Calculated properties

Crystal  Symmetry  Method  Result
cubic ZnTe  -  PBEsol  volume of the conventional unit cell 230.6 Å³; number of atoms in the cell 8
Ca2Pb  Pnma  rev-vdW-DF2  volume of the conventional unit cell (12 atoms) 378.4 Å³; volume per atom 31.53 Å³
Pb2TeO5  C2/c  HSE06  volume of the conventional unit cell (32 atoms) 478.4 Å³
GeTe  P-6m2  PBEsol  volume of the conventional unit cell (Z = 1) 51.10 Å³
Cs3IrF7  P4/mbm  r2SCAN  volume of the conventional unit cell (22 atoms) 451.9 Å³; volume per atom 20.54 Å³
Cs2ZrMo3O12  C2/c  r2SCAN  volume of the conventional unit cell (Z = 4) 1419 Å³
Mg3MoO6  R3  B1WC  volume of the conventional unit cell (hexagonal axes) 308.9 Å³; number of formula units Z 3
Nb6AlGa  Pm-3  PET-OMAD-S (machine-learned potential)  volume of the conventional unit cell 135.3 Å³; number of formula units Z 1; volume per atom 16.91 Å³